YbIn3 (Pm-3m) by PBE0 -> Debye temperature 210 K
rutile O₂Sn by B3LYP -> Debye temperature 544 K; vs lab value: Debye temperature 563 K (rutile)
periclase (MgO) by HSE06+D3 -> Debye temperature 992 K; vs lab value: Debye temperature 950 K (from elastic constants, approximate value)